Simulation summary

r²SCAN predicts that BaPr2MnS5 (barium praseodymium manganese sulfide) [I4/mcm] has a Néel temperature TN with the 4f magnetic moments neglected of 76 K, a magnetic ordering temperature in the mean-field approximation with 4f moments omitted of 107 K, a Weiss constant θ without 4f-electron moments of -106 K, an energy span of the magnon dispersion of 11 meV, a maximum spin-wave velocity of 8.6 km s⁻¹ and a velocity of the slowest spin waves of 4.9 km s⁻¹.